Calculated properties

According to r2SCAN+rVV10, Sn2TiSSe5 in P3m1, #156 has a cell volume of 221.4 Å³, a number of atoms in the cell of 9 and a volume per atom of 24.61 Å³. At the rigid-ion Morse (force field) level, BaAl2O4 in P6322 shows a unit cell volume of 206.7 Å³ and a number of formula units Z of 2. According to r2SCAN, CrAl2N3 in C2/m, #12 has a cell volume V (12 atoms) of 102.0 Å³ and a volume per atom of 8.504 Å³. According to AM05, Cd3STe2 in Imm2, #44 has a volume of the unit cell of 375.3 Å³ and a number of formula units Z of 2. At the PBEsol level, A15 trimolybdenum silicide shows a volume of the conventional unit cell (8 atoms) of 115.7 Å³ and a volume per atom of 14.46 Å³. At the PBEsol level, 4H-Au in P63/mmc shows a conventional cell volume (4 atoms) of 67.93 Å³. At the r2SCAN level, Mg4Pd2SnGe in P-6m2 shows a conventional cell volume of 150.6 Å³, a number of formula units Z of 1 and a volume per atom of 18.83 Å³. At the PBEsol level, VMg3O4 in Cmmm, #65 shows a volume of the conventional unit cell (16 atoms) of 149.7 Å³.